Calculated properties

Compound, Symmetry, Method, Remark, Total spin moment per formula unit [μB]
Mg₄As₂Te, "Fd3̄m, no. 227", DFT-r2SCAN, -, 0.00
Pd3Al2, Pnma, DFT-r2SCAN, -, 0.00
Bi₂RuFeO₆, "R3̄m, no. 166", AM05, another spin order may be lower, 6.0
La₂GdAl₃Te₆, "P1, no. 1", PBEsol+U, another spin order may be lower, 7.00